Within r²SCAN, the Hf-Ru-Rh-In compound HfRuRhIn (F-43m) is found to have a states at Fermi level with spin-orbit coupling of 0.10 per eV per atom.
Within r²SCAN, Mg2Ir2Sn (Immm) is found to have a states at Fermi level with spin-orbit coupling of 0.45 per eV per atom.
the Y-Sc-Ir compound YSc2Ir (Cmcm) was studied in r²SCAN, where its states at Fermi level with spin-orbit coupling equals 1.17 per eV per atom and its cohesive energy with spin-orbit coupling equals 5.23 eV/atom.
Within r²SCAN, the Sc-Pt-Ag-Zn compound Sc4Pt2AgZn (R-3m) is found to have a states at Fermi level with spin-orbit coupling of 0.59 per eV per atom.